{"compound": "IrY3Ge3", "space_group": "C2/m, no. 12", "method": "r²SCAN", "remark": "the crystal is unstable", "energy to give off solid Y [eV per Y atom]": 1.50}